DFT results

MACE-MPA-0 (machine-learned potential) run on Sc2Co2Si (Immm) finished: volume of the unit cell (10 atoms) = 150.6 Å³
MACE-MPA-0+D3(BJ) (machine-learned potential) run on GaAlP2 (P3m1, #156) finished: volume of the unit cell = 81.39 Å³, number of formula units Z = 1
HSE06+D3 run on SnGeSSe3 (P21/m, #11) finished: unit cell volume = 291.0 Å³, number of formula units Z = 2, volume per atom = 24.25 Å³
SevenNet-l3i5 (machine-learned potential) run on TiAlTa2O8 (I-4, #82) finished: unit-cell volume (Z = 2) = 244.0 Å³
DFT-PBE run on LaTiPt2 (Fm-3m, #225) (remark: not the ground state) finished: volume of the unit cell (16 atoms) = 329.6 Å³, volume per atom = 20.60 Å³
MEAM (force field) run on Fe13Mn3 (P4/mmm) finished: volume of the unit cell = 189.2 Å³, number of formula units Z = 1
optB86b-vdW run on BiGaO3 (Cm, #8) finished: conventional cell volume = 131.5 Å³, number of formula units Z = 2
OFR2 run on ZrTaHf6 (Amm2, #38) finished: unit cell volume (Z = 2) = 341.5 Å³
PBE+D3(BJ) run on WMo2VSe8 (P-6m2, #187) finished: volume of the unit cell = 235.0 Å³, number of atoms in the cell = 12
DFT-PBE run on KNaSiF6 (P42/mmc, #131) finished: unit cell volume (Z = 2) = 267.1 Å³
PET-OMat-S (machine-learned potential) run on CoAu5 (Cmmm, #65) (remark: not the ground state) finished: cell volume V = 204.1 Å³, number of formula units Z = 2
SCAN run on Ca2Rh (I4/mmm, #139) finished: unit cell volume = 161.5 Å³, number of formula units Z = 2
MACE-MPA-0 (machine-learned potential) run on SrNb2O6 (Pbcn, #60) finished: volume of the conventional unit cell = 507.9 Å³, number of atoms in the cell = 36
LAK run on CaSnO2S (P4mm, #99) finished: volume of the unit cell = 87.42 Å³, number of atoms in the cell = 5
DFT-PBEsol run on Cd5SeTe4 (I-4) finished: volume of the unit cell = 657.1 Å³, number of atoms in the cell = 20
DFT-PBE run on CeLaTa2Te2 (P4mm, #99) finished: unit cell volume (Z = 1) = 177.1 Å³
r2SCAN+D3(BJ) run on Bi5SbSe3Te6 (Cm, #8) finished: cell volume V = 988.2 Å³, number of formula units Z = 2
DFT-PBE run on Rb2SrCaF6 (Fm-3m) finished: cell volume V = 802.4 Å³, number of atoms in the cell = 40
DFT-r2SCAN run on Hf4FeAl2O (P-3m1, #164) (remark: doubtful) finished: volume of the conventional unit cell (8 atoms) = 134.0 Å³
DFT-r2SCAN run on CaPd4Ga6 (P-6m2, #187) finished: volume of the conventional unit cell = 186.9 Å³, number of formula units Z = 1, volume per atom = 16.99 Å³
PET-OMat-S (machine-learned potential) run on Sb2MnFeO6 (R3, #146) (remark: not the ground state) finished: conventional cell volume (hexagonal axes, 30 atoms) = 407.0 Å³, volume per atom = 13.57 Å³
DFT-PBEsol run on Sn3S (P6322, #182) finished: unit-cell volume (Z = 2) = 212.4 Å³
r2SCAN+rVV10 run on ordered CdS0.2Se0.6Te0.2 (R3m, #160) finished: cell volume (hexagonal axes) = 865.5 Å³, number of atoms in the cell = 30
DFT-r2SCAN run on Zn5S3SeTe (R3m, #160) finished: conventional cell volume (hexagonal axes) = 657.1 Å³, number of formula units Z = 3